Computed values

hexagonal AuMn3Ti2 (P6_3/mmc) by DFT (r2SCAN) => unit cell volume (Z = 2) 163.1 Å³